Simulation summary

[SOGGA] hexagonal ZnTe [P6_3mc, hexagonal]: conventional cell volume (4 atoms) = 110.4 Å³, volume per atom = 27.60 Å³
[MACE-MPA-0 (machine-learned potential)] Sr2SbNbO6 [Amm2, orthorhombic]: conventional cell volume (20 atoms) = 312.5 Å³, volume per atom = 15.62 Å³
[r²SCAN+rVV10] KEuSiSe4 [P2_1/m, monoclinic]: conventional cell volume (14 atoms) = 386.0 Å³
[PBEsol] SiPb [I-4m2, tetragonal]: conventional cell volume = 93.70 Å³, number of formula units Z = 2, volume per atom = 23.43 Å³
[AM05] ordered Zr0.4Ti0.6N [R-3m, rhombohedral]: conventional cell volume (hexagonal axes) = 310.4 Å³, number of atoms in the cell = 30, volume per atom = 10.35 Å³
[HISS] ZrSe2 [P2_1/m, monoclinic]: conventional cell volume (6 atoms) = 139.6 Å³
[r²SCAN] Ba3Sb2Te6 [R-3c]: conventional cell volume (hexagonal axes) = 2803 Å³, number of formula units Z = 6
[PET-OMat-S (machine-learned potential)] PdP2 [Pa-3, cubic]: conventional cell volume = 191.0 Å³, number of atoms in the cell = 12
[r²SCAN+D3(BJ)-ATM+SOC] IrIn2 [Fm-3m, cubic]: conventional cell volume = 254.2 Å³, number of formula units Z = 4
[PBE0] cubic Laves phase GdFe2: conventional cell volume (24 atoms) = 427.0 Å³, volume per atom = 17.79 Å³
[PBEsol] SrB6 [Pm-3m, cubic]: conventional cell volume = 72.82 Å³, number of atoms in the cell = 7, volume per atom = 10.40 Å³
[rev-vdW-DF2] ScGaAl4N6 [Cm, monoclinic]: conventional cell volume (24 atoms) = 272.3 Å³, volume per atom = 11.35 Å³
[LDA] RbKSe [F-43m]: conventional cell volume = 442.7 Å³, number of formula units Z = 4
[WC] MgHgZnS3 [P3m1]: conventional cell volume = 268.3 Å³, number of atoms in the cell = 12, volume per atom = 22.36 Å³
[PET-OMAD-S (machine-learned potential)] L10 NiCu: conventional cell volume (2 atoms) = 21.52 Å³
[PET-OMAD-S (machine-learned potential)] KNaSiAs2 [C2]: conventional cell volume = 533.8 Å³, number of atoms in the cell = 20, volume per atom = 26.69 Å³